Calculated properties

[r²SCAN+SOC] Hf2N in Pnnm: unit cell volume (Z = 2) = 91.69 Å³
[r²SCAN+rVV10] Sr4In5La in P4/mmm: unit cell volume = 322.6 Å³, number of atoms in the cell = 10